Simulation summary

r2SCAN meta-GGA gives Ba₂N₂F [C2/c] (T = 300 K) a median free path ℓ of the phonons that carry heat of 12 nm, a median vg of heat-carrying phonons of 1.8 km s⁻¹ and a median lifetime of heat-carrying phonons of 6.1 ps.